- monoclinic Ce4CNH2 (P2/m, no. 10): DFT-r2SCAN minimum cerium–nitrogen bond distance d_min 2.51 angstrom, minimum cerium–carbon bond distance d_min 2.53 angstrom, minimum cerium–hydrogen bond distance d_min 2.64 angstrom
- Nb3Fe8Rh (P3m1): DFT-r2SCAN distance between nearest iron atoms 2.38 angstrom, minimum niobium–iron bond distance d_min 2.72 angstrom, minimum iron–rhodium bond distance d_min 2.75 angstrom
- orthorhombic MgNiSn2 (Cmcm, no. 63): DFT-r2SCAN minimum nickel–tin bond distance d_min 2.66 angstrom, minimum magnesium–nickel bond distance d_min 2.81 angstrom
- rhombohedral MgTi2Fe8Ga (R3m, no. 160): DFT-r2SCAN distance between nearest iron atoms 2.38 angstrom, minimum titanium–iron bond distance d_min 2.77 angstrom, minimum iron–gallium bond distance d_min 2.80 angstrom, minimum magnesium–iron bond distance d_min 2.82 angstrom
- monoclinic SrMn(SeO3)2 (P21/c, no. 14): r2SCAN+U minimum selenium–oxygen bond distance d_min 1.70 angstrom, minimum manganese–oxygen bond distance d_min 2.10 angstrom, minimum strontium–oxygen bond distance d_min 2.47 angstrom
- rhombohedral Rb6TeO6 (R-3, no. 148): DFT-r2SCAN minimum tellurium–oxygen bond distance d_min 1.98 angstrom, minimum rubidium–oxygen bond distance d_min 2.70 angstrom
- rhombohedral K3Na3MnI8 (R-3m, no. 166): r2SCAN+U+rVV10 minimum manganese–iodine bond distance d_min 2.98 angstrom, minimum sodium–iodine bond distance d_min 3.20 angstrom, minimum potassium–iodine bond distance d_min 3.44 angstrom
- Pd14AgAl (Amm2): DFT-r2SCAN minimum palladium–aluminum bond distance d_min 2.72 angstrom, distance between nearest palladium atoms 2.73 angstrom, minimum palladium–silver bond distance d_min 2.74 angstrom
- monoclinic BaScBS4 (P21/m, no. 11): DFT-r2SCAN minimum boron–sulfur bond distance d_min 1.91 angstrom, minimum scandium–sulfur bond distance d_min 2.52 angstrom, minimum barium–sulfur bond distance d_min 3.01 angstrom
- tetragonal SrMnSi (P4/nmm, no. 129): r2SCAN+rVV10 minimum manganese–silicon bond distance d_min 2.60 angstrom, minimum strontium–silicon bond distance d_min 3.22 angstrom
- orthorhombic CsK2LiI4 (Cmcm, no. 63): r2SCAN+rVV10 minimum lithium–iodine bond distance d_min 2.72 angstrom, minimum potassium–iodine bond distance d_min 3.41 angstrom, minimum cesium–iodine bond distance d_min 3.88 angstrom
- orthorhombic Mg2AuZn (Cmcm, no. 63): DFT-r2SCAN distance between nearest zinc atoms 2.50 angstrom, minimum gold–zinc bond distance d_min 2.60 angstrom, minimum magnesium–gold bond distance d_min 2.72 angstrom
- tetragonal BaCuAlSi2 (I-4m2, no. 119): DFT-r2SCAN distance between nearest silicon atoms 2.52 angstrom, minimum aluminum–silicon bond distance d_min 2.56 angstrom, minimum copper–silicon bond distance d_min 2.56 angstrom, minimum barium–silicon bond distance d_min 3.35 angstrom
- orthorhombic Zr4AlN2 (Cmcm, no. 63): DFT-r2SCAN minimum zirconium–nitrogen bond distance d_min 2.27 angstrom, minimum zirconium–aluminum bond distance d_min 2.74 angstrom
- tetragonal NaNiAlF6 (P42nm, no. 102): r2SCAN+U minimum aluminum–fluorine bond distance d_min 1.82 angstrom, minimum nickel–fluorine bond distance d_min 2.02 angstrom, minimum sodium–fluorine bond distance d_min 2.15 angstrom
- cubic LiCu3TiS4 (P-43m, no. 215): DFT-r2SCAN minimum titanium–sulfur bond distance d_min 2.27 angstrom, minimum copper–sulfur bond distance d_min 2.34 angstrom, minimum lithium–sulfur bond distance d_min 2.47 angstrom